compound	symmetry	system	functional	calculated band gap [eV]
LaSeCl	F-43m	-	HSE06	4.14
Ag$_{2}$TlBiCl$_{6}$	R3	+3% biaxial strain in the (0001) plane	LDA	2.49